Simulation summary

Calculations on the (1 0 1) surface of orthorhombic Mo$_2$BC (molybdenum borocarbide) (#63) with DFT-r2SCAN yield a γ$_{surf}$ of 1.9 J m-2. With DFT-HSE06, we obtain for triclinic Ba$_4$AsP$_{11}$ (#1) a mean As–neighbor distance (2 nearest neighbors) of 2.311 Å. Calculations on monoclinic CaSn$_2$Br$_6$ (calcium tin bromide) (#12) with r²SCAN+rVV10 yield an elastic tensor component C$_{46}$ of 7.7 GPa. Calculations on IrAsS (Pmn21) with DFT-r2SCAN yield a calculated energy band gap of 1.1 eV. Calculations on trigonal RbNaCu$_2$Se$_2$ (rubidium sodium copper selenide) (#164) with PET-OMat-S (machine-learned potential) yield a lowest ω$_{opt}$(Γ) (< 0 if imaginary) of 44.71 1/cm. With DFT-r2SCAN, we obtain for Ti10GeBi6 (P-31m) a total spin moment (SOC included) of 0.30 μB per formula unit. With DFT-r2SCAN, we obtain for ZrVGa (I4/mmm) a ΔE$_f$ of -0.4 eV/atom. With r²SCAN + spin-orbit coupling, we obtain for electrons in tetragonal NaMgAs (sodium magnesium arsenide) (#129) a thermoelectric power (TEP) at 300 K with doping of 1e+18 per cubic centimetre of -268 μV K⁻¹, a thermoelectric power (TEP) at 300 K with doping of 1e+19 per cubic centimetre of -104 μV K⁻¹ and a thermoelectric power (TEP) at 300 K with doping of 1e+20 per cubic centimetre of -36 μV K⁻¹. With r²SCAN+rVV10 with HSE06 band edges, we obtain for N$_\text{S}$ in rhombohedral CdGaSbS (#160) (growth conditions most conducive to defect formation) an E$_f$(q = 0, E$_F$ = E$_{VBM}$) of 2.09 eV and an E$_f$(q = -1, E$_F$ = E$_{VBM}$) of 2.12 eV. Calculations on LaMg6Sn2 (P4/mmm) with DFT-r2SCAN yield a calculated band gap with SOC of 0.00 eV. With rev-vdW-DF2, we obtain for rhombohedral TiSeHBr (#160) a lowest ω$_{opt}$(Γ) (< 0 if imaginary) of 121.8 1/cm. With DFT-r2SCAN, we obtain for Ga5P3Te3 (Pmm2) an elastic shear modulus of 37 GPa and a Young's modulus of elasticity of 90 GPa. With DFT-r2SCAN, we obtain for orthorhombic Pt$_2$CdSi (platinum cadmium silicide) (#59) an Im ε$_{inter}$ at ħω = 0.5 eV of 12, an Im ε$_{inter}$ at ħω = 0.75 eV of 33, an Im ε$_{inter}$ at ħω = 1 eV of 27, an Im ε$_{inter}$ at ħω = 1.25 eV of 22, an Im ε$_{inter}$ at ħω = 1.5 eV of 15 and an Im ε$_{inter}$ at ħω = 2 eV of 14. With DFT-r2SCAN, we obtain for orthorhombic SrGa$_2$S$_4$ (strontium thiogallate) (#66) (at a temperature of 600 K) a third-order force as a percentage of the second-order force for classical thermal displacements of 24, a percent 4-phonon contribution to τ⁻¹ of heat-carrying phonons of 13 and a percentage contribution of tunneling to thermal conductivity of 10. Calculations on orthorhombic Ca$_2$ScInO$_5$ (calcium scandium indium oxide) (#36) with DFT-r2SCAN (remark: has imaginary modes) yield a frequency of the most unstable phonon mode of -63 1/cm, a maximum phonon wavenumber of 728 1/cm and a highest LO phonon frequency at Γ of 728 1/cm. With DFT-r2SCAN, we obtain for the (0 0 1) surface of orthorhombic BaHf$_2$F$_{11}$ (barium hafnium fluoride) (#72) (terminated by a half-occupied layer of F over Ba) (remark: The work function lies outside the usual range, so it may be wrong) a work function Φ of 8.2 eV. Calculations on tetragonal LaCoCuGa$_2$ intermetallic (#129) with DFT-r2SCAN yield a modulus of the cobalt nuclear quadrupole coupling e²Qq/h of 14.6 MHz, a max. NQR freq. (Co) of 3.13 MHz, an electric field gradient (EFG) V$_{zz}$ at copper nuclei of 1.90 ×10²¹ V/m², a copper electric field gradient (EFG) asymmetry parameter of 0.00, a modulus of the copper nuclear quadrupole coupling e²Qq/h of 10.1 MHz and a max. NQR freq. (Cu) of 5.06 MHz. Calculations on orthorhombic TaW$_2$MoB$_4$ (tantalum tungsten molybdenum boride) (#25) with DFT-r2SCAN yield an orbital-resolved DOS at E$_F$ for Ta 5d (eV⁻¹ per Ta atom) of 0.47, an orbital-resolved DOS at E$_F$ for W 5d (eV⁻¹ per W atom) of 0.55, an orbital-resolved DOS at E$_F$ for Mo 4d (eV⁻¹ per Mo atom) of 0.64 and an orbital-resolved DOS at E$_F$ for B 2p (eV⁻¹ per B atom) of 0.080. With r²SCAN + spin-orbit coupling, we obtain for electrons in rhombohedral MgAl$_2$Se$_4$ (magnesium aluminum selenide) (#166) a maximum S²σ/τ at 300 K of 24 ×10¹⁰ W/(m K² s), a maximum S²σ/τ at 600 K of 68 ×10¹⁰ W/(m K² s) and a maximum S²σ/τ at 900 K of 110 ×10¹⁰ W/(m K² s). Calculations on tetragonal Mg$_6$LaCu$_2$ intermetallic (#123) with SevenNet-l3i5 (machine-learned potential) yield a ΔE$_f$ of -0.1 eV/atom. With DFT-r2SCAN, we obtain for orthorhombic Hf$_4$Ni$_3$Rh intermetallic (#25) an elastic shear modulus of 33.0 GPa, a Young's modulus of elasticity of 92.8 GPa, a Poisson's ratio of 0.41, a ρ of 12.5 g/cc, a bulk modulus B of 164 GPa and a universal anisotropy of 8.7. Calculations on the MnPd(110) (P4/mmm)/HgCdTe$_2$(100) (P$\bar{4}$m2) [zincblende (110)] interface with r²SCAN+rVV10 (remark: this method failed a lab check: work of separation) yield a work of separation per unit area of 1.55 J m-2. With r²SCAN+U and PBEsol+U, we obtain for Sr2NiIrO6 (P1) (remark: signs depend on the cell's orientation) a piezoelectric stress coefficient e$_{11}$ of -0.03 C m⁻², a piezoelectric stress coefficient e$_{12}$ of -0.12 C m⁻², a piezoelectric stress coefficient e$_{13}$ of 0.03 C m⁻², a piezoelectric stress coefficient e$_{14}$ of 0.08 C m⁻², a piezoelectric stress coefficient e$_{15}$ of -0.42 C m⁻² and a piezoelectric stress coefficient e$_{16}$ of 0.18 C m⁻². With r²SCAN+rVV10 with HSE06 band edges, we obtain for Vac$_\text{F}$ in tetragonal barium tetrafluorostannate (2c (0.25, 0.25, 0.81)) a ZPL energy for hole capture by the 0 charge state of 3.50 eV, a lattice relaxation energy for hole capture by the 0 charge state of 1.30 eV, an E$_{em}$ (radiative h⁺ capture, initial charge 0) of 2.20 eV and a photoluminescence linewidth at 300 K for recombination of a valence-band hole with the defect in charge state 0 of 0.64 eV. With DFT-HSE06, we obtain for the Te 3d5/2 core level of zinc-blende ZnTe an electron binding energy with the valence band edge E$_v$ taken as zero of 569.13 eV. Calculations on cubic ZrMnCoGe (zirconium manganese cobalt germanide) (#216) (ε$_{biax}$ = +3% in the (001) plane) with SevenNet-0 (machine-learned potential) (remark: without LO-TO splitting) yield a highest phonon wavenumber at q = 0 (without LO–TO splitting) of 213 1/cm. With PET-OMAD-S (machine-learned potential), we obtain for rhombohedral ScInSe$_2$ (scandium indium selenide) (#160) an arithmetic mean of the Voigt and Reuss shear moduli of 22.76 GPa, a VRH Young's modulus of 58.03 GPa, an elastic stiffness coefficient c$_{11}$ of 68.57 GPa, an elastic stiffness coefficient c$_{12}$ of 25.59 GPa, an elastic stiffness coefficient c$_{13}$ of 27.69 GPa and an elastic stiffness coefficient c$_{33}$ of 91.01 GPa. With DFT-HSE06, we obtain for monoclinic Ag$_2$SiF$_6$ (silver hexafluorosilicate) (#12) a calculated energy band gap of 4.6 eV. Calculations on rhombohedral TlYbS$_2$ (thallium ytterbium sulfide) (#166) (at a temperature of 300 K) with DFT-r2SCAN yield a lattice thermal conductivity (κ$_l$) along [100] of 2.2 W/(m·K), a κ$_{ph}$ ∥ b of 2.2 W/(m·K) and a κ$_{ph}$ ∥ c of 0.97 W/(m·K). Calculations on Ti2Ni (Fd-3m) with r²SCAN+DMFT at 600 K with a fixed double counting, paramagnetic yield a DMFT bandgap E$_g$ in the PM phase of 0.0 eV, a m*/m$_{band}$ (DMFT) of 1.20, a Sommerfeld parameter γ per f.u. in dynamical mean-field theory (DMFT) of 11.5 mJ/(mol K²), a largest instantaneous local magnetic moment along one axis from DMFT of 1.62 μB and a largest long-lived local moment along one axis in paramagnetic DMFT of 0.20 μB. With DFT-r2SCAN, we obtain for Hf2FeRu (P4/mmm) an elastic tensor component C$_{11}$ of 363 GPa, an elastic tensor component C$_{12}$ of 93.3 GPa, an elastic tensor component C$_{13}$ of 91.0 GPa, an elastic tensor component C$_{33}$ of 366 GPa, an elastic tensor component C$_{44}$ of 75.0 GPa and an elastic tensor component C$_{66}$ of 81.3 GPa. With r²SCAN+U, we obtain for rhombohedral MgNiF$_6$ (magnesium nickel fluoride) (#148) a m*$_{DOS}$ (electrons) of 19 m₀, an effective DOS N$_c$ (T = 300 K) of 2.1e+21 cm^-3, an energy difference between the first and second conduction bands of 0.03 eV, an effective mass (holes) of 7.7 m₀, a density of states effective mass of holes of 23 m₀ and a valence band effective density of states N$_v$ at 300 K of 2.7e+21 cm^-3.